First-principles data

compound; symmetry; case; method; median velocity of phonons carrying heat along the worst-conducting direction [km s⁻¹]; median lifetime of heat-carrying phonons along the direction of lowest thermal conductivity [ps]
orthorhombic K2NaAlP2; Ibam, No. 72; calculated at 300 K; r2SCAN+rVV10; 1.8; 9.8